First-principles data

GeTe (space group P63/mmc); LDA; unit cell volume: 101.7 Å³; number of formula units Z: 2
PdFe (space group Pm-3m); EAM (force field) (remark: not the ground state); volume of the unit cell: 26.29 Å³; number of formula units Z: 1
Ti(IO$_3$)$_4$ (space group P$\bar{1}$); r2SCAN+rVV10; unit-cell volume (17 atoms): 246.8 Å³; volume per atom: 14.52 Å³
SnSiO$_4$ (space group P2$_1$); PBEsol; unit cell volume: 176.3 Å³; number of formula units Z: 2
ordered ZrIn$_{1.5}$Al$_{1.5}$ (space group P$\bar{4}$m2); PET-OMAD-S (machine-learned potential); unit cell volume (8 atoms): 154.4 Å³; volume per atom: 19.30 Å³
HfTe$_2$ (space group P$\bar{3}$m1); LDA; conventional cell volume: 82.40 Å³; number of formula units Z: 1
Na2YSbSe4 (space group P2/m); PBEsol; unit-cell volume (8 atoms): 201.4 Å³; volume per atom: 25.17 Å³
Li$_2$La$_3$Se$_4$ (space group R$\bar{3}$m); r2SCAN+rVV10; cell volume V (hexagonal axes): 669.9 Å³; number of atoms in the cell: 27
ZnCdHg$_2$SeTe$_3$ (space group Pmm2); LDA; cell volume: 240.0 Å³; number of formula units Z: 1
AuAlTe$_2$ (space group I$\bar{4}$2d); LDA; unit cell volume: 464.8 Å³; number of formula units Z: 4
WCrP$_2$ (space group Imm2); r2SCAN; volume of the conventional unit cell (8 atoms): 110.4 Å³; volume per atom: 13.80 Å³
NiCuAl2Si2 (space group I-42d); r2SCAN; volume of the unit cell: 338.4 Å³; number of atoms in the cell: 24; volume per atom: 14.10 Å³
Ba$_2$Ag$_2$CSe (space group P$\bar{6}$m2); PBEsol; volume of the unit cell: 146.1 Å³; number of formula units Z: 1
Rb$_3$FeO$_2$ (space group P4$_2$/mnm); r2SCAN; unit-cell volume: 302.9 Å³; number of formula units Z: 2; volume per atom: 25.24 Å³
PtNb$_2$S$_4$Se$_2$ (space group C2/m); rVV10; volume of the unit cell: 376.4 Å³; number of atoms in the cell: 18
La$_2$TiRuO$_6$ (space group P4/mmm); PBEsol; unit cell volume (10 atoms): 120.3 Å³; volume per atom: 12.03 Å³
GaAlAsSb (space group R3m); PBEsol; cell volume (hexagonal axes, 12 atoms): 308.8 Å³
Ag$_4$Zr$_2$Se$_3$S$_3$ (space group Cm); PET-OMat-S+D3(BJ) (machine-learned potential); conventional cell volume: 512.4 Å³; number of formula units Z: 2
Ca$_3$IrAl$_3$Si$_2$ (space group P$\bar{6}$2m); PBEsol; unit cell volume (9 atoms): 174.5 Å³; volume per atom: 19.39 Å³
KAsF6 (space group R3m); r2SCAN+rVV10; unit cell volume (hexagonal axes): 1158 Å³; number of formula units Z: 9
Nb$_5$Al$_3$C (space group P6$_3$/mcm); r2SCAN; volume of the conventional unit cell (Z = 2): 282.3 Å³
Sn$_5$Ge$_4$Si$_3$ (space group P3m1); SCAN+rVV10; unit cell volume (12 atoms): 317.2 Å³
hcp Si (space group P6$_3$/mmc); optB88-vdW; cell volume V (2 atoms): 31.21 Å³
MgCu$_2$In (space group P6$_3$/mmc); PET-OMAD-S (machine-learned potential); cell volume V (Z = 2): 130.2 Å³
CuPt-ordered GaSb$_{0.5}$As$_{0.5}$; r2SCAN; unit cell volume (hexagonal axes): 309.5 Å³; number of atoms in the cell: 12; volume per atom: 25.79 Å³
TiRh$_4$Zn$_2$Ga (space group P4/mmm); r2SCAN; unit cell volume: 108.5 Å³; number of formula units Z: 1
BaPbTi$_2$O$_6$ (space group Pmm2); AM05+U; unit cell volume (10 atoms): 127.2 Å³; volume per atom: 12.72 Å³
Ag (space group Pm$\bar{3}$n); r2SCAN; conventional cell volume: 142.7 Å³; number of atoms in the cell: 8
ilmenite-type MgSnO$_3$; LDA; conventional cell volume (hexagonal axes): 331.5 Å³; number of atoms in the cell: 30
CaAuSb (space group P6$_3$mc); r2SCAN; volume of the unit cell: 150.8 Å³; number of formula units Z: 2; volume per atom: 25.14 Å³
Sr$_2$Ru$_4$Ge$_2$AsP (space group Amm2); SCAN+rVV10; volume of the conventional unit cell (20 atoms): 368.6 Å³; volume per atom: 18.43 Å³
LuAgSn (space group P6$_3$mc); PBE; cell volume V (Z = 2): 139.4 Å³